Simulation summary

crystal, symmetry, method, R(450 nm) [%], R(550 nm) [%], R(633 nm) [%], R(650 nm) [%]
DyZnIn, "P6_3/mmc, hexagonal", r²SCAN, 44, 42, 47, 50
Sc3Rh2Ge4, C2/m, r²SCAN, 50, 50, 51, 51
Sc4Pt2Cu, "R-3m, rhombohedral", r²SCAN, 32, 37, 52, 54
Ca2AuAl3, "P6_3/mmc, hexagonal", r²SCAN, 57, 57, 56, 56
Cu2Al3, "R-3m, rhombohedral", r²SCAN, 72, 74, 78, 78
Sr2Ag3AuIn4, "P-4m2, tetragonal", r²SCAN, 61, 74, 75, 75
Mg2Rh3Ir3B4, "Pm, monoclinic", r²SCAN, 44, 46, 47, 47
TaMnCoRu, F-43m, r²SCAN, 56, 54, 54, 53
Pd3Be, "Cmcm, orthorhombic", r²SCAN, 58, 62, 63, 63
Cu5Au4Zn, "C2/m, monoclinic", r²SCAN, 49, 63, 76, 80
Au5Bi4, "I4/mmm, tetragonal", r²SCAN, 63, 66, 67, 67
YPd2CuAl4, "R-3m, rhombohedral", r²SCAN, 44, 50, 53, 55